Calculated properties

* Se2S (space group P1), -2.4% (001) biaxial strain: LDA effective mass of electrons 0.40 m0
* SrGeS2 (space group Pm): r²SCAN effective mass of electrons 0.46 m0
* CuSeO3 (space group C2/m): r2SCAN+rVV10 effective mass of electrons 4.50 m0
* Ba2PbB6O12 (space group R-3c): r²SCAN effective mass of electrons 1.50 m0